First-principles data

compound & symmetry & theory & result \\
\hline
SnTeO₄ & Cmmm & MACE-MPA-0+D3(BJ) (machine-learned potential) & conventional cell volume (Z = 2) 162.7 Å³ \\
In₄GaP₄Bi & Imm2 & r²SCAN+SOC & conventional cell volume 535.4 Å³; number of formula units Z 2 \\
YGe₂TaO₈ & I4̄m2 & GGA-PBEsol & conventional cell volume 286.3 Å³; number of atoms in the cell 24; volume per atom 11.93 Å³ \\
rhombohedral MoB₂ & - & GGA-PBEsol & conventional cell volume (hexagonal axes) 162.1 Å³; number of formula units Z 6 \\
Au4PdIn & C2/m & GGA-PBEsol & conventional cell volume 205.0 Å³; number of formula units Z 2; volume per atom 17.08 Å³ \\
Sr₃Y₄Te₈ & C2/m & r²SCAN+rVV10 & conventional cell volume 1018 Å³; number of formula units Z 2 \\
Ag5In2F12 & C2/m & r2SCAN meta-GGA & conventional cell volume (38 atoms) 528.2 Å³ \\
Pb₂HgSSe₂ & P3m1 & HISS+SOC & conventional cell volume 204.4 Å³; number of formula units Z 1; volume per atom 34.06 Å³ \\
Ag₃AsSe₄ & P4̄3m & SevenNet-l3i5 (machine-learned potential) & conventional cell volume (8 atoms) 217.1 Å³ \\
Rb₂CaMgAs₂ & P4̄m2 & SOGGA & conventional cell volume 184.1 Å³; number of atoms in the cell 6 \\
ordered YTa₀.₅Nb₀.₅N₂O & C2 & r2SCAN meta-GGA & conventional cell volume 249.5 Å³; number of atoms in the cell 20; volume per atom 12.47 Å³ \\
TaNb₂W₃Al₂ & C2 & GGA-PBEsol & conventional cell volume (16 atoms) 257.1 Å³ \\